Simulation summary

According to PET-MAD-S 1.6 (machine-learned potential), ordered PbZnS₁.₅Te₀.₅ (Amm2, no. 38) has a formation energy of -0.56 eV/atom.

At the DFT (r2SCAN) level, YNiHfN₃ (Pnma, no. 62) shows a formation energy of -1.35 eV/atom.